r2SCAN+rVV10 run on HfAc2Rb2Se6 (C2/m) finished: electric field gradient Vzz at Rb = -3.55 ×10²¹ V/m², ηQ(Rb) = 0.33, size of the Rb NMR quadrupolar coupling CQ = 11.5 MHz, max. NQR freq. (Rb) = 5.83 MHz, electric field gradient Vzz at Ac = 13.9 ×10²¹ V/m², ηQ(Ac) = 0.10
r2SCAN run on W3V2Nb (C2/m) finished: electric field gradient Vzz at Nb = -1.39 ×10²¹ V/m², ηQ(Nb) = 0.70, size of the Nb NMR quadrupolar coupling CQ = 10.7 MHz, max. NQR freq. (Nb) = 1.71 MHz
r2SCAN+rVV10 run on Tl2ScNpS4 (P2/m) finished: electric field gradient Vzz at Sc = 0.91 ×10²¹ V/m², ηQ(Sc) = 0.41, size of the Sc NMR quadrupolar coupling CQ = 4.84 MHz, max. NQR freq. (Sc) = 1.02 MHz
r2SCAN run on SnNi3Ca2 (R-3m) finished: electric field gradient Vzz at Ca = 0.48 ×10²¹ V/m², ηQ(Ca) = 0.00, size of the Ca NMR quadrupolar coupling CQ = 0.477 MHz, max. NQR freq. (Ca) = 0.102 MHz, electric field gradient Vzz at Ni = 1.45 ×10²¹ V/m², ηQ(Ni) = 0.98
r2SCAN+U run on Mn4Ac2Ba2O11 (Cmmm) finished: electric field gradient Vzz at Ba = 6.08 ×10²¹ V/m², ηQ(Ba) = 0.66, size of the Ba NMR quadrupolar coupling CQ = 34.7 MHz, max. NQR freq. (Ba) = 18.6 MHz, electric field gradient Vzz at Ac = -11.0 ×10²¹ V/m², ηQ(Ac) = 0.46
r2SCAN run on Ni3LaGe2 (P63/mmc) finished: electric field gradient Vzz at La = -4.98 ×10²¹ V/m², ηQ(La) = 0.00, size of the La NMR quadrupolar coupling CQ = 24.8 MHz, max. NQR freq. (La) = 5.32 MHz
r2SCAN run on Pt2Fe (Immm) finished: electric field gradient Vzz at Fe = 0.77 ×10²¹ V/m²
r2SCAN run on PdTi2C (R3m) finished: electric field gradient Vzz at Pd = 13.8 ×10²¹ V/m², ηQ(Pd) = 0.00, size of the Pd NMR quadrupolar coupling CQ = 220 MHz, max. NQR freq. (Pd) = 66.0 MHz, electric field gradient Vzz at C = 0.34 ×10²¹ V/m², ηQ(C) = 0.00
r2SCAN run on Mo6W3Nb2 (C2/m) finished: electric field gradient Vzz at Nb = 3.02 ×10²¹ V/m², ηQ(Nb) = 0.77, size of the Nb NMR quadrupolar coupling CQ = 23.4 MHz, max. NQR freq. (Nb) = 3.70 MHz
r2SCAN+U+rVV10 run on Fe2HgRbI8 (P1) finished: electric field gradient Vzz at Rb = -1.68 ×10²¹ V/m², ηQ(Rb) = 0.88, size of the Rb NMR quadrupolar coupling CQ = 5.41 MHz, max. NQR freq. (Rb) = 3.04 MHz
r2SCAN run on Al3Ru2NiU3 (P-62m) finished: electric field gradient Vzz at Ni = 0.35 ×10²¹ V/m², ηQ(Ni) = 0.35, size of the Ni NMR quadrupolar coupling CQ = 1.37 MHz, max. NQR freq. (Ni) = 0.699 MHz, electric field gradient Vzz at Ru = 14.3 ×10²¹ V/m², ηQ(Ru) = 0.31
r2SCAN run on Sn2Ni2ScLa (P-3m1) finished: electric field gradient Vzz at Sn = 10.2 ×10²¹ V/m², ηQ(Sn) = 0.00
r2SCAN+rVV10 run on KTlTe5 (Cm) finished: electric field gradient Vzz at K = -0.74 ×10²¹ V/m², ηQ(K) = 0.50, size of the K NMR quadrupolar coupling CQ = 1.08 MHz, max. NQR freq. (K) = 0.561 MHz, electric field gradient Vzz at Tl = 7.54 ×10²¹ V/m², ηQ(Tl) = 0.94
r2SCAN run on NbNi4As2 (P42/mnm) finished: electric field gradient Vzz at Nb = -2.63 ×10²¹ V/m², ηQ(Nb) = 0.12, size of the Nb NMR quadrupolar coupling CQ = 20.3 MHz, max. NQR freq. (Nb) = 3.38 MHz, electric field gradient Vzz at Ni = -3.50 ×10²¹ V/m², ηQ(Ni) = 0.68
r2SCAN run on GaRu2As (P4/mmm) finished: electric field gradient Vzz at Ru = 0.55 ×10²¹ V/m², ηQ(Ru) = 0.00, size of the Ru NMR quadrupolar coupling CQ = 6.07 MHz, max. NQR freq. (Ru) = 1.82 MHz, electric field gradient Vzz at Ga = 0.72 ×10²¹ V/m², ηQ(Ga) = 0.00
r2SCAN run on BaIn2Ga2 (I4/mmm) finished: electric field gradient Vzz at Ba = 2.38 ×10²¹ V/m², ηQ(Ba) = 0.00, size of the Ba NMR quadrupolar coupling CQ = 13.6 MHz, max. NQR freq. (Ba) = 6.79 MHz, electric field gradient Vzz at Ga = -5.37 ×10²¹ V/m², ηQ(Ga) = 0.00
r2SCAN+rVV10 run on InMgRbBr6 (P-31c) finished: electric field gradient Vzz at Br = 21.1 ×10²¹ V/m², ηQ(Br) = 0.84, size of the Br NMR quadrupolar coupling CQ = 157 MHz, max. NQR freq. (Br) = 87.4 MHz
r2SCAN run on RuBiO4 (Pc) finished: electric field gradient Vzz at Bi = 31.8 ×10²¹ V/m², ηQ(Bi) = 0.17, size of the Bi NMR quadrupolar coupling CQ = 325 MHz, max. NQR freq. (Bi) = 54.0 MHz, electric field gradient Vzz at Ru = -11.6 ×10²¹ V/m², ηQ(Ru) = 0.03
r2SCAN run on Pd2MnV (P4/mmm) finished: electric field gradient Vzz at V = 0.21 ×10²¹ V/m², ηQ(V) = 0.00, size of the V NMR quadrupolar coupling CQ = 0.266 MHz, max. NQR freq. (V) = 0.057 MHz, electric field gradient Vzz at Mn = -0.90 ×10²¹ V/m², ηQ(Mn) = 0.00
r2SCAN+rVV10 run on Ra3TiS5 (I4/mcm) finished: electric field gradient Vzz at Ti = -1.17 ×10²¹ V/m², ηQ(Ti) = 0.00, size of the Ti NMR quadrupolar coupling CQ = 7.00 MHz, max. NQR freq. (Ti) = 1.50 MHz
r2SCAN+rVV10 run on BaAuCrTe3 (P21/m) finished: electric field gradient Vzz at Ba = 3.80 ×10²¹ V/m², ηQ(Ba) = 0.51, size of the Ba NMR quadrupolar coupling CQ = 21.7 MHz, max. NQR freq. (Ba) = 11.3 MHz, electric field gradient Vzz at Cr = -0.99 ×10²¹ V/m², ηQ(Cr) = 0.59
r2SCAN+U+rVV10 run on VSnRbCl6 (P312) finished: electric field gradient Vzz at V = 6.92 ×10²¹ V/m², ηQ(V) = 0.00, size of the V NMR quadrupolar coupling CQ = 8.69 MHz, max. NQR freq. (V) = 1.86 MHz, electric field gradient Vzz at Cl = -8.00 ×10²¹ V/m², ηQ(Cl) = 0.74
r2SCAN run on Ga5CoNb (P4/mmm) finished: electric field gradient Vzz at Nb = -4.82 ×10²¹ V/m², ηQ(Nb) = 0.00, size of the Nb NMR quadrupolar coupling CQ = 37.3 MHz, max. NQR freq. (Nb) = 6.22 MHz, electric field gradient Vzz at Co = 1.26 ×10²¹ V/m², ηQ(Co) = 0.00
r2SCAN run on CaNi2GeSi (I4mm) finished: electric field gradient Vzz at Si = 3.29 ×10²¹ V/m², ηQ(Si) = 0.00
r2SCAN+rVV10 run on AuLa3N (P4/mbm) finished: electric field gradient Vzz at N = -0.27 ×10²¹ V/m², ηQ(N) = 0.00, size of the N NMR quadrupolar coupling CQ = 0.135 MHz, max. NQR freq. (N) = 0.102 MHz
r2SCAN run on Ti3AgS6 (R-3) finished: electric field gradient Vzz at Ag = -1.71 ×10²¹ V/m², ηQ(Ag) = 0.00, electric field gradient Vzz at S = 2.61 ×10²¹ V/m², ηQ(S) = 0.28, size of the S NMR quadrupolar coupling CQ = 4.38 MHz, max. NQR freq. (S) = 2.22 MHz
r2SCAN run on YNi4Zn2 (I4/mmm) finished: electric field gradient Vzz at Y = -4.70 ×10²¹ V/m², ηQ(Y) = 0.00, electric field gradient Vzz at Ni = 3.35 ×10²¹ V/m², ηQ(Ni) = 0.40, size of the Ni NMR quadrupolar coupling CQ = 13.1 MHz, max. NQR freq. (Ni) = 6.74 MHz
r2SCAN+U run on BaCu2(PO4)2·H2O (P212121) finished: electric field gradient Vzz at Ba = -6.34 ×10²¹ V/m², ηQ(Ba) = 0.62, size of the Ba NMR quadrupolar coupling CQ = 36.2 MHz, max. NQR freq. (Ba) = 19.2 MHz
r2SCAN+rVV10 run on C18H10FeN4 (P-1) finished: electric field gradient Vzz at Fe = 9.39 ×10²¹ V/m², ηQ(Fe) = 0.54
r2SCAN+rVV10 run on Bi3LuO4Cl4 (Amm2) finished: electric field gradient Vzz at Lu = 16.2 ×10²¹ V/m², ηQ(Lu) = 0.07, size of the Lu NMR quadrupolar coupling CQ = 1365 MHz, max. NQR freq. (Lu) = 292 MHz
r2SCAN run on PbCH5SBr3 (Pm) finished: electric field gradient Vzz at Pb = 8.24 ×10²¹ V/m², ηQ(Pb) = 0.69, electric field gradient Vzz at C = 3.86 ×10²¹ V/m², ηQ(C) = 0.08, electric field gradient Vzz at S = -15.6 ×10²¹ V/m², ηQ(S) = 0.17
r2SCAN run on ZnLi2GeO4 (Pmn21) finished: electric field gradient Vzz at Li = -0.047 ×10²¹ V/m², ηQ(Li) = 0.29, size of the Li NMR quadrupolar coupling CQ = 0.045 MHz, max. NQR freq. (Li) = 0.023 MHz, electric field gradient Vzz at Zn = -2.24 ×10²¹ V/m², ηQ(Zn) = 0.76